Simulation summary

With DFT (r2SCAN), we obtain for Na1 O6 Rh1 Sr3 [R-3c] a calculated whole band gap of the insulating spin of 2.91 eV.